Simulation summary

At the r2SCAN meta-GGA level, FeCo4Pd [P6/mmm] shows a unit cell volume of 71.64 Å³, a number of formula units Z of 1 and a volume per atom of 11.94 Å³.
According to r²SCAN+rVV10, Ba3In2Sn3 [Cmcm] has a unit cell volume (Z = 4) of 1133 Å³ and a volume per atom of 35.42 Å³.
According to r2SCAN meta-GGA, ZrTa2N [P4/nmm] has a unit cell volume of 123.1 Å³ and a number of formula units Z of 2.
According to r²SCAN+U, O3-NaCoO2 [R-3m] has a volume of the conventional unit cell (hexagonal axes, 12 atoms) of 111.6 Å³.
At the DFT-LDA level, NbMoCr2Al2C2 [P3m1] shows a volume of the unit cell (8 atoms) of 96.46 Å³.
According to PET-OMat-S (machine-learned potential), Pb3SnRu2O9 [P4/mmm] has a unit cell volume (15 atoms) of 197.5 Å³ and a volume per atom of 13.17 Å³.
At the DFT (PBEsol) level, Mo2CSi [R-3m] shows a cell volume V (hexagonal axes) of 152.0 Å³ and a number of formula units Z of 3.
At the DFT (PBE) level, RbSbSe2 [C2/c] shows a volume of the conventional unit cell (Z = 4) of 621.4 Å³ and a volume per atom of 38.84 Å³.
At the r2SCAN meta-GGA level, Cu2CdGeTeS3 [Cm] shows a cell volume (Z = 2) of 348.3 Å³ and a volume per atom of 21.77 Å³.
At the DFT (PBEsol) level, Ga2Se3 [R-3] shows a unit cell volume (hexagonal axes, Z = 6) of 653.0 Å³.
According to PET-MAD-S 1.6 (machine-learned potential), roquesite (CuInS2) has a volume of the unit cell (Z = 4) of 339.4 Å³ and a volume per atom of 21.21 Å³.
According to r2SCAN meta-GGA, CuAl2 [I4/mmm] has a unit cell volume of 85.00 Å³, a number of atoms in the cell of 6 and a volume per atom of 14.17 Å³.
At the SCAN level, BeTa [Cmcm] shows a cell volume (Z = 4) of 102.5 Å³ and a volume per atom of 12.81 Å³.
According to rigid-ion Morse (force field), TiSiO4 [F-43m] has a cell volume V (24 atoms) of 480.4 Å³.
At the r²SCAN+U+rVV10 level, NiMn2O8 [P-3] shows a cell volume V of 143.1 Å³, a number of formula units Z of 1 and a volume per atom of 13.01 Å³.
According to r²SCAN+rVV10+SOC, Cd2SeTe [R3m] has a unit cell volume (hexagonal axes) of 376.8 Å³ and a number of formula units Z of 3.